DFT results

In₈Sb [No. 139] by r²SCAN => optical dielectric constant (real part, 633 nm) -37, imaginary permittivity ε″ at 633 nm 22
Cs₂PtSb₂ [No. 63] by r2SCAN+rVV10 => V/N 38.4 A^3/atom
Gd₂Co₁₂P₇ [No. 174] by r²SCAN => (ρλ)_max (worst transport axis) 51.5 ×10⁻¹⁶ Ω m², transport spin polarization Pt 68 %
Ag₄Zn₄In [No. 139] by r²SCAN => principal component of the electric field gradient at the silver site -0.43 ×10²¹ V/m², Ag-site field-gradient asymmetry parameter 0.56, principal component of the electric field gradient at the zinc site -0.87 ×10²¹ V/m², Zn-site field-gradient asymmetry parameter 0.29, Zn NQCC (absolute value) 2.57 MHz, highest pure quadrupole resonance frequency of zinc 0.760 MHz
LiNi₄O₅ [No. 87] by r²SCAN => width of the transparency window above the lowest plasmon 0.08 eV, chroma 13, L* value 54, CIELAB a* -4, b* -13, lowest principal plasma energy 0.40 eV
ZnInGeAs₃ [No. 8], under biaxial strain of +3% in the (001) plane, other dimensions fixed by MACE-MPA-0 (machine-learned potential) => strain energy Es 16.09 meV/atom, average in-plane normal stress (+ tensile, − compressive) 3.148 GPa
OsBr₄ [No. 61], (011)-oriented surface, terminated by Br (out of OsBr₃) over Br (out of OsBr₃), OsBr₂ (out of OsBr₃), Br, OsBr₂ (out of OsBr₃) and Br, from the bulk band edges by r2SCAN+rVV10 => surface ionization potential 6.04 eV
NbAu [No. 67], (111)-oriented surface, terminated by Nb over Au by r²SCAN => outward shift δz of outer Nb atoms with respect to mid-slab -0.30 Å
Ca₃Ti₂O₇ [No. 139] by r²SCAN => valence-band separation Ev1 − Ev2 0.04 eV
TbCu₃Fe₄O₁₂ [No. 204] by r2SCAN+U shifted to the HSE06 gap => direct optical absorption coefficient α at λ = 589 nm 2.9 per μm, ideal solar conversion efficiency of a 0.5 micron thick PV cell without phonon-assisted absorption 21.1 %
Cd2Zr3O8 [C2/m], -1.6% uniaxial strain along [001] by r²SCAN => lowest zone-center optical phonon frequency (negative if imaginary) 89.22 cm^-1, mean high-frequency relative permittivity 4.153, polarization-averaged long-wavelength refractive index 2.038
MgHf₃C₂N₂ [No. 166] by r²SCAN => magnetic moment 0.00 μB per atom
RbCrV₂O₇ [No. 13] by r2SCAN+U => V/N 12.5 A^3/atom
Zr2S [P63/mmc], +0.75% uniaxial strain along [0001] by HSEsol => V/N 19.8 A^3/atom
La₄YTe₅ [No. 139] by r2SCAN+rVV10 => C11 91.9 GPa, C12 72.6 GPa, C13 20.6 GPa, C33 148 GPa, C44 9.7 GPa, C66 71.3 GPa
MoO₂(NO₃)₂ [No. 14] by r2SCAN+rVV10 => C44 3.1 GPa, C55 8.8 GPa, C66 5.5 GPa, C15 0.6 GPa, C25 -3.8 GPa, C35 -6.0 GPa